DFT results

Formula  Space group  Theory  Remark  Total magnetic moment [μB/formula unit]
pyrochlore Bi2Ti2O7  -  HSE06  -  0.00
monoclinic Ni1 O6 Sb1 V1  Cc  PBE  not the ground state  2.00
orthorhombic F2 Fe1  Fddd  r2SCAN+U  -  0.00
SrSO4  I41/amd  r2SCAN  -  0.00
hexagonal Y2O3  P-3m1  r2SCAN  -  0.00
tetragonal O5 Sr3 Ta1  P4/mbm  r2SCAN  the magnetic order is undecided  0.00
FeSi2  Cmce  vdW-DF2  -  0.00
Heusler SmAu2In  -  r2SCAN  4f moments left out  0.00
tetragonal Cu1 F5 Fr2  P4/mmm  r2SCAN+SOC  another spin order may be lower  1.79
rhombohedral Ac1 O4 Pu1  R-3m  r2SCAN  -  3.0
rhombohedral Si1 Te3 Y1  R-3  r2SCAN+rVV10  -  0.00
TlInSe2  P63/mmc  r2SCAN+rVV10  -  0.00
La6In2O  Fm-3m  r2SCAN+rVV10  the magnetic order is undecided  0.00
rhombohedral Cl3 Fe1 I3 Zr1  R3  r2SCAN+rVV10  -  0.00
tetragonal Ca1 Hf2 O6 Sr1  P42/nmc  r2SCAN  -  0.00
rhombohedral Ba2 K6 Pt15  R-3m  r2SCAN  -  0.00